| crystal | space group | system | theory | result |
|---|---|---|---|---|
| NbW4Mo | C2/m | +3% strain along [010], no Poisson relaxation | MACE-MPA-0 (machine-learned potential) | strain energy 20.39 meV per atom; uniaxial normal stress (compression negative) 12.69 GPa |
| Ba4CaCu2Cr4F28 | C2 | - | r²SCAN+U | second-order elastic constant C11 88.0 GPa; second-order elastic constant C12 38.9 GPa; second-order elastic constant C13 25.8 GPa; second-order elastic constant C22 83.4 GPa; second-order elastic constant C23 31.7 GPa; second-order elastic constant C33 80.1 GPa |